Computed values

1. KI(100)/monoclinic HfO2(10-1) heterostructure, fit 2: r2SCAN+rVV10 with HSE06 band edges valence band offset ΔEv (positive if lower in HfO2) 0.854 eV, conduction band offset ΔEc (positive if lower in HfO2) -0.100 eV
2. ZnSiAs2(101)/ZnGeAs2(101) heterostructure, fit 2: HSE06 hybrid DFT (remark: not checked against measurements) valence band offset ΔEv (positive if lower in ZnGeAs2) -0.24 eV, conduction band offset ΔEc (positive if lower in ZnGeAs2) 0.41 eV
3. MgGeP2(110)/MgGeAs2(110) heterostructure: HSE06 hybrid DFT (remark: not checked against measurements) valence band offset ΔEv (positive if lower in MgGeAs2) -0.51 eV, conduction band offset ΔEc (positive if lower in MgGeAs2) 0.05 eV
4. MgCl2(0001)/cubic BN(110) heterostructure: r2SCAN+rVV10 with HSE06 band edges valence band offset ΔEv (positive if lower in BN) -1.01 eV, conduction band offset ΔEc (positive if lower in BN) 0.204 eV
5. Ba3P4(010)/SmSI(0001) heterostructure: r2SCAN+rVV10 with HSE06 band edges (remark: 4f levels left out) valence band offset ΔEv (positive if lower in SmSI) 2.35 eV, conduction band offset ΔEc (positive if lower in SmSI) 0.25 eV
6. F-43m InP(111)B on P63mc CdSe(10-10): r2SCAN+rVV10 with HSE06 band edges valence band offset ΔEv (positive if lower in CdSe) 0.55 eV, conduction band offset ΔEc (positive if lower in CdSe) 0.48 eV
7. MgO(100)/ZrGeO4(001) heterostructure: r2SCAN+rVV10 with HSE06 band edges valence band offset ΔEv (positive if lower in ZrGeO4) 0.757 eV, conduction band offset ΔEc (positive if lower in ZrGeO4) 1.63 eV
8. P63/mmc WSe2(0001) on Pmc21 AlGaN2(100) [wurtzite (11-20)]: r2SCAN+rVV10 with HSE06 band edges valence band offset ΔEv (positive if lower in AlGaN2) 1.62 eV, conduction band offset ΔEc (positive if lower in AlGaN2) -1.35 eV
9. CaTiO3(100)/cubic ZnS(110) heterostructure: r2SCAN+rVV10 with HSE06 band edges valence band offset ΔEv (positive if lower in ZnS) -2.32 eV, conduction band offset ΔEc (positive if lower in ZnS) -1.80 eV
10. hexagonal ZnS(0001)A [4H polytype]/TlErS2(0001) heterostructure: r2SCAN+rVV10 with HSE06 band edges (remark: 4f levels left out) valence band offset ΔEv (positive if lower in TlErS2) -1.78 eV, conduction band offset ΔEc (positive if lower in TlErS2) -0.15 eV
11. Fm-3m CaF2(111) on R3m InSe(0001), fit 2: r2SCAN+rVV10 with HSE06 band edges valence band offset ΔEv (positive if lower in InSe) -3.80 eV, conduction band offset ΔEc (positive if lower in InSe) 4.57 eV
12. hexagonal GaN(10-10)/AgAlO2(11-20) heterostructure: r2SCAN+rVV10 with HSE06 band edges valence band offset ΔEv (positive if lower in AgAlO2) 0.419 eV, conduction band offset ΔEc (positive if lower in AgAlO2) 0.742 eV
13. KTaO3(110)/Sb2Se3(100) heterostructure: r2SCAN+rVV10 with HSE06 band edges valence band offset ΔEv (positive if lower in Sb2Se3) -1.67 eV, conduction band offset ΔEc (positive if lower in Sb2Se3) 0.418 eV
14. SrCuAs(10-10)/Rb2HgO2(001) heterostructure: r2SCAN+rVV10 with HSE06 band edges valence band offset ΔEv (positive if lower in Rb2HgO2) 2.70 eV, conduction band offset ΔEc (positive if lower in Rb2HgO2) -0.167 eV
15. InNbO4(010)/SrF2(111) heterostructure: r2SCAN+rVV10 with HSE06 band edges valence band offset ΔEv (positive if lower in SrF2) 2.39 eV, conduction band offset ΔEc (positive if lower in SrF2) -1.81 eV
16. HgCdTe2(001) [zincblende (100)]/CdTe(100) heterostructure: r2SCAN+rVV10 with dielectric-dependent hybrid r2SCAN band edges (remark: not checked against measurements) valence band offset ΔEv (positive if lower in CdTe) 0.32 eV, conduction band offset ΔEc (positive if lower in CdTe) -0.80 eV
17. InGaO3(0001)/hexagonal GaN(0001)A heterostructure: r2SCAN+rVV10 with HSE06 band edges valence band offset ΔEv (positive if lower in GaN) -0.393 eV, conduction band offset ΔEc (positive if lower in GaN) -0.295 eV